Simulation summary

[MACE-MPA-0 (machine-learned potential)] orthorhombic Sr₃Ru₂SnO₉ [Cmmm]: conventional cell volume (Z = 2) = 392.2 Å³, volume per atom = 13.07 Å³
[MACE-MPA-0 (machine-learned potential)] hexagonal LaGdCo₆B₄ [P6/mmm]: unit cell volume = 134.1 Å³, number of formula units Z = 1
[r2SCAN meta-GGA] GdHTe [P-6m2]: cell volume V (Z = 1) = 60.39 Å³
[PET-OMAD-S (machine-learned potential)] hexagonal ZrN [P6₃/mmc]: cell volume (Z = 2) = 49.01 Å³, volume per atom = 12.25 Å³
[HSE06 hybrid DFT] Ti₂AlC MAX phase: volume of the conventional unit cell = 109.5 Å³, number of atoms in the cell = 8, volume per atom = 13.69 Å³
[DFT (PBEsol)] cubic Sc₂IrAg [Fm3̄m]: volume of the conventional unit cell (16 atoms) = 280.5 Å³
[r2SCAN meta-GGA] triclinic Sr₈Ca₈Y₇Ru₈O₄₅(BO₃) [P1]: unit cell volume (80 atoms) = 1051 Å³, volume per atom = 13.14 Å³
[AM05] tetragonal La₁₀CuAu [I4/mmm]: unit cell volume (24 atoms) = 745.9 Å³, volume per atom = 31.08 Å³
[EAM (force field)] hexagonal Ti₄Al₃ [P6/mmm] (remark: doubtful: it relaxed to a cell whose proportions differ from the given one's by over 8%): conventional cell volume (Z = 1) = 117.3 Å³, volume per atom = 16.76 Å³
[r²SCAN+SOC] tetragonal TaAs [I4₁md]: unit cell volume = 138.8 Å³, number of formula units Z = 4, volume per atom = 17.35 Å³
[r2SCAN meta-GGA] Bi2OS2 [Ibam]: unit-cell volume (20 atoms) = 444.8 Å³, volume per atom = 22.24 Å³
[r2SCAN meta-GGA] orthorhombic HfCrNi₆ [Pmm2]: unit cell volume = 94.83 Å³, number of atoms in the cell = 8, volume per atom = 11.85 Å³
[r²SCAN+rVV10] tetragonal Sr₆CTeCl₆ [P4/mmm]: conventional cell volume = 435.2 Å³, number of formula units Z = 1
[SOGGA11] orthorhombic MgLaSn [Fmmm]: unit cell volume = 718.8 Å³, number of atoms in the cell = 24
[TM] hexagonal In₄SnC₂Se [P6̄m2]: unit-cell volume = 149.1 Å³, number of atoms in the cell = 8, volume per atom = 18.63 Å³
[r2SCAN meta-GGA] chalcopyrite CuInTe₂: unit cell volume = 485.1 Å³, number of formula units Z = 4
[PET-OMat-S (machine-learned potential)] monoclinic InGaN₂ [Cm]: volume of the conventional unit cell = 331.4 Å³, number of formula units Z = 6
[DFT-LDA] orthorhombic GeTe [Ibam]: volume of the conventional unit cell (Z = 8) = 542.9 Å³, volume per atom = 33.93 Å³
[CHGNet 0.3.0 (machine-learned potential)] hexagonal TiSe [P6̄m2]: unit cell volume (Z = 1) = 34.33 Å³, volume per atom = 17.16 Å³
[DFT-LDA] Li2HgGeS2Se2 [Fmm2]: cell volume = 695.1 Å³, number of formula units Z = 4
[DFT-LDA] tetragonal MgSnO₂ [P4mm]: volume of the unit cell = 66.90 Å³, number of formula units Z = 1, volume per atom = 16.73 Å³
[DFT (PBEsol)] hexagonal LaPdPb [P6₃mc]: cell volume (Z = 2) = 146.7 Å³
[r²SCAN+rVV10] monoclinic C₈H₂O₄Cl₄ [P2₁/c]: volume of the unit cell = 485.6 Å³, number of formula units Z = 2
[vdW-DF-cx] Bi2OSe2 [P4/nmm]: unit cell volume (Z = 2) = 244.3 Å³
[MACE-MPA-0 (machine-learned potential)] monoclinic ordered Cs₁.₅Rb₀.₅Se₃ [Cm] (remark: doubtful: it relaxed to a cell whose proportions differ from the given one's by over 8%): conventional cell volume = 807.6 Å³, number of atoms in the cell = 20
[optB88-vdW] rhombohedral IrAgCd₄Ga₂ [R3m]: unit cell volume (hexagonal axes, Z = 3) = 495.0 Å³
[PET-MAD-S 1.6 (machine-learned potential)] monoclinic Lu₄Te₃S₃ [Pm]: unit cell volume = 286.7 Å³, number of formula units Z = 1
[B3LYP] half-Heusler LuPtBi [F-43m]: unit cell volume (12 atoms) = 304.0 Å³, volume per atom = 25.33 Å³
[r2SCAN meta-GGA] tetragonal MoN₈ [P4/mcc]: volume of the unit cell (18 atoms) = 330.5 Å³
[MS2] rhombohedral InGaMgO₄ [R3m]: conventional cell volume (hexagonal axes) = 243.2 Å³, number of formula units Z = 3
[MACE-MPA-0 (machine-learned potential)] monoclinic MgCdZn₂Se₃S [Cm]: unit cell volume = 807.2 Å³, number of formula units Z = 4
[HSE06 hybrid DFT] tetragonal LiBaAgS₂ [I4̄m2]: unit-cell volume (10 atoms) = 216.1 Å³